DFT results

Task: estimate the r2SCAN+rVV10 result for C5H8N4O2 [Pca21].
Answer: energy above hull 258 meV/atom, cohesive energy 4.55 eV/atom and density 1.53 g/cm³

Q: What does r²SCAN give for Na3FeSe3 [P21/c]?
A: The energy above hull is 0.0 meV/atom, the cohesive energy is 3.25 eV/atom and the density is 3.48 g/cm³.

Q: What does r2SCAN+U give for Zn2NiAsO6 [C2/c]?
A: The energy above hull is 18 meV/atom and the density is 5.83 g/cm³.

Q: What does r2SCAN+rVV10 give for Cs2Rb2CdP2 [R-3m]?
A: The energy above hull is 0.0 meV/atom, the cohesive energy is 2.12 eV/atom and the density is 3.45 g/cm³.

Q: What does r2SCAN+rVV10 give for Cd2TeS [P-4m2]?
A: The energy above hull is 39 meV/atom, the cohesive energy is 2.67 eV/atom, the density is 5.40 g/cm³ and the formation energy with spin-orbit coupling is -0.607 eV/atom.

Task: estimate the r2SCAN+rVV10 result for InGaS3 [C2/m].
Answer: energy above hull 97 meV/atom, cohesive energy 3.69 eV/atom and density 4.03 g/cm³

Q: What does r2SCAN+rVV10 give for RbIn2AcCl6 [R3]?
A: The energy above hull is 115 meV/atom, the cohesive energy is 3.74 eV/atom, the density is 3.80 g/cm³ and the formation energy with spin-orbit coupling is -1.950 eV/atom.

Task: estimate the r²SCAN result for NiIrSe6 [P-1].
Answer: energy above hull 65 meV/atom, cohesive energy 3.59 eV/atom, density 6.53 g/cm³ and formation energy with spin-orbit coupling -0.218 eV/atom

Q: What does r²SCAN give for Nb2Rh2GaBi [I-42d]?
A: The energy above hull is 49 meV/atom, the cohesive energy is 5.24 eV/atom, the density is 9.68 g/cm³ and the formation energy with spin-orbit coupling is -0.408 eV/atom.

Q: What does r²SCAN give for Tl3AcAs2O6 [P-3m1]?
A: The energy above hull is 61 meV/atom, the cohesive energy is 4.38 eV/atom, the density is 7.51 g/cm³ and the formation energy with spin-orbit coupling is -1.620 eV/atom.

Q: What does r2SCAN+rVV10 give for C14H26N2O12Zn [P-1]?
A: The energy above hull is 115 meV/atom, the cohesive energy is 4.52 eV/atom and the density is 1.68 g/cm³.

Q: What does r²SCAN give for KPu2F8 [C2/m]?
A: The energy above hull is 0.0 meV/atom, the cohesive energy is 5.22 eV/atom, the density is 6.80 g/cm³ and the formation energy with spin-orbit coupling is -3.917 eV/atom.

Q: What does r²SCAN give for PbRuF6 [P-1]?
A: The energy above hull is 14 meV/atom, the cohesive energy is 4.02 eV/atom, the density is 5.66 g/cm³ and the formation energy with spin-orbit coupling is -2.171 eV/atom.

Q: What does r²SCAN give for Sr2BiMnS5 [Cmc21]?
A: The energy above hull is 50 meV/atom, the cohesive energy is 4.08 eV/atom, the density is 4.50 g/cm³ and the formation energy with spin-orbit coupling is -1.389 eV/atom.

Q: What does r2SCAN+U give for TiWO4 [Cmmm]?
A: The energy above hull is 19 meV/atom and the density is 7.41 g/cm³.

Q: What does r²SCAN give for Rb2CdSnO4 [I-4]?
A: The energy above hull is 47 meV/atom, the cohesive energy is 3.73 eV/atom, the density is 4.99 g/cm³ and the formation energy with spin-orbit coupling is -1.581 eV/atom.

Q: What does r²SCAN give for LiAgPuF6 [P-31c]?
A: The energy above hull is 85 meV/atom, the cohesive energy is 4.50 eV/atom, the density is 5.87 g/cm³ and the formation energy with spin-orbit coupling is -3.071 eV/atom.

Q: What does r²SCAN give for AgScCr2O8 [I-4m2]?
A: The energy above hull is 35 meV/atom, the cohesive energy is 5.05 eV/atom and the density is 4.32 g/cm³.

Task: estimate the r²SCAN result for KZn(CO3)F [P-6c2].
Answer: energy above hull 0.0 meV/atom, cohesive energy 4.77 eV/atom and density 3.36 g/cm³

Task: estimate the r2SCAN+rVV10 result for KCdScCl6 [P-31c].
Answer: energy above hull 10 meV/atom, cohesive energy 3.71 eV/atom and density 2.68 g/cm³

Q: What does r2SCAN+rVV10 give for CsNaSiS3 [P-1]?
A: The energy above hull is 13 meV/atom, the cohesive energy is 3.92 eV/atom and the density is 2.84 g/cm³.

Task: estimate the r2SCAN+U result for CsKMnF4 [I4mm].
Answer: energy above hull 17 meV/atom and density 3.91 g/cm³

Q: What does r2SCAN+U+rVV10 give for Cs3TlV2Br9 [C2/m]?
A: The energy above hull is 67 meV/atom, the density is 4.69 g/cm³ and the formation energy with spin-orbit coupling is -1.448 eV/atom.

Task: estimate the r²SCAN result for HoBe3As3 [R-3] (remark: 4f levels left out).
Answer: energy above hull 0.0 meV/atom and density 5.58 g/cm³

Q: What does r²SCAN give for Zn2NF [Pna21]?
A: The energy above hull is 8 meV/atom, the cohesive energy is 3.16 eV/atom and the density is 4.20 g/cm³.

Task: estimate the r²SCAN result for Ca2AlRuO6 [P4/mmm].
Answer: energy above hull 60 meV/atom, cohesive energy 5.65 eV/atom and density 4.64 g/cm³

Task: estimate the r2SCAN+rVV10 result for C16H28N2O10PtS4 [P-1].
Answer: energy above hull 131 meV/atom, cohesive energy 4.51 eV/atom, density 2.11 g/cm³ and formation energy with spin-orbit coupling -0.484 eV/atom

Q: What does r²SCAN give for BaPdWO6 [P312]?
A: The energy above hull is 79 meV/atom, the cohesive energy is 5.45 eV/atom, the density is 6.35 g/cm³ and the formation energy with spin-orbit coupling is -1.984 eV/atom.

Task: estimate the r2SCAN+U result for Li8FeO6 [P-1].
Answer: energy above hull 28 meV/atom and density 2.81 g/cm³

Task: estimate the r2SCAN+rVV10 result for Sr3Sc2Bi4 [C2/m].
Answer: energy above hull 75 meV/atom, cohesive energy 3.65 eV/atom, density 6.25 g/cm³ and formation energy with spin-orbit coupling -0.911 eV/atom

Q: What does r2SCAN+rVV10 give for C8H5ClN2O2 [P21/c]?
A: The energy above hull is 342 meV/atom, the cohesive energy is 5.16 eV/atom and the density is 1.73 g/cm³.

Task: estimate the r²SCAN result for Na2CaTeS4 [Imma].
Answer: energy above hull 82 meV/atom, cohesive energy 3.44 eV/atom, density 3.14 g/cm³ and formation energy with spin-orbit coupling -1.139 eV/atom